Simulation summary

## Li3ScF6 (P-3c1, no. 165)
r²SCAN results
distance to the convex hull: 9 meV atom⁻¹
cohesive energy per atom: 5.01 eV/atom
density: 2.89 g/cm3

## YAsOSe2 (P4/nmm, no. 129)
HSE results
calculated min. direct gap: 0.27 eV
calculated electronic band gap Eg with SOC included: 0.23 eV
calculated Eg^dir (with SOC): 0.23 eV

## Pb2CdSnS4 (R3m, no. 160)
r²SCAN results
mean atomic volume: 24.5 A^3/atom

## CoO (R-3m, no. 166), at T = 600 K
r²SCAN+U results
third-order force as a percentage of the second-order force for classical thermal displacements: 26
percentage contribution of four-phonon processes to the scattering of heat-carrying phonons: 16
percentage of κ_lat carried by phonon coherences: 4